{"formula": "monoclinic Sr2Mg2P3", "sg": "C2/m", "xc": "r2SCAN meta-GGA", "average ħω_LO [meV]": 34}
{"formula": "trigonal Ca2SnS3", "sg": "P-3m1", "xc": "r2SCAN meta-GGA", "average ħω_LO [meV]": 27}
{"formula": "monoclinic potassium hexaiodotellurate", "sg": "P2_1/c", "xc": "r2SCAN+rVV10 and r2SCAN", "average ħω_LO [meV]": 17}
{"formula": "Sn4OF6", "sg": "P212121", "xc": "r2SCAN meta-GGA", "average ħω_LO [meV]": 37}
{"formula": "monoclinic Ca2Bi2O2Se3", "sg": "C2/m", "xc": "r2SCAN meta-GGA", "average ħω_LO [meV]": 26}
{"formula": "monoclinic Cu2MgSiSe3S", "sg": "Cm", "xc": "r2SCAN meta-GGA", "average ħω_LO [meV]": 38}
{"formula": "Sb2S3", "sg": "C2/m", "xc": "r2SCAN+rVV10 and r2SCAN", "average ħω_LO [meV]": 24}
{"formula": "cubic GeAs4Se8", "sg": "F-43m", "xc": "r2SCAN+rVV10 and r2SCAN", "average ħω_LO [meV]": 21}
{"formula": "monoclinic K3Co(CN)6", "xc": "r2SCAN meta-GGA", "average ħω_LO [meV]": 19}
{"formula": "hexagonal BaAgP", "sg": "P6_3/mmc", "xc": "r2SCAN+rVV10 and r2SCAN", "average ħω_LO [meV]": 26}
{"formula": "zinc-blende BP", "sg": "F-43m", "xc": "r2SCAN meta-GGA", "average ħω_LO [meV]": 102}
{"formula": "orthorhombic BaLaAuSeS2", "sg": "Cmcm", "xc": "r2SCAN+rVV10 and r2SCAN", "average ħω_LO [meV]": 24}
{"formula": "4H-aluminum nitride", "xc": "r2SCAN meta-GGA", "average ħω_LO [meV]": 113}
{"formula": "Tl2TiGe3O9", "sg": "P63/m", "xc": "r2SCAN meta-GGA", "average ħω_LO [meV]": 42}
{"formula": "FeTiTe", "sg": "F-43m", "xc": "r2SCAN meta-GGA", "average ħω_LO [meV]": 45}
{"formula": "monoclinic Sr2VN3", "sg": "C2/c", "xc": "r2SCAN meta-GGA", "average ħω_LO [meV]": 50}
{"formula": "Sr3Al3N5", "sg": "P-1", "xc": "r2SCAN meta-GGA", "average ħω_LO [meV]": 53}
{"formula": "BiAuO3", "sg": "Pbcm", "xc": "r2SCAN meta-GGA", "average ħω_LO [meV]": 34}
{"formula": "rhombohedral La2OSeF2", "sg": "R-3m", "xc": "r2SCAN meta-GGA", "average ħω_LO [meV]": 44}
{"formula": "monoclinic AgGaOS", "sg": "P2_1/c", "xc": "r2SCAN meta-GGA", "average ħω_LO [meV]": 33}